First-principles data

According to DFT-r2SCAN, C16H14Cl2N2 (P-1) has an electronic band gap at the r2SCAN level without SOC of 3.18 eV.

At the DFT-r2SCAN level, Al1 Ba2 P1 Si1 (P2<sub>1</sub>/m) shows an electronic band gap at the r2SCAN level without SOC of 0.38 eV.

At the DFT-r2SCAN level, Lu2Sn2O7 (Fd-3m) shows an electronic band gap at the r2SCAN level without SOC of 3.47 eV.

According to DFT-r2SCAN, Ta2Pd3Se8 (Pbam) has an electronic band gap at the r2SCAN level without SOC of 0.80 eV.